Computed values

crystal; space group; case; functional; mean phonon Γ/ω (r2SCAN+U, 300 K) [%]; proportion of κ_lat due to intermode phonon tunnelling at 300 K (Boltzmann transport, r²SCAN+U) [%]
MgV2O3; #164; temperature: 300; Boltzmann equation in r²SCAN+U; 0.5; 0.72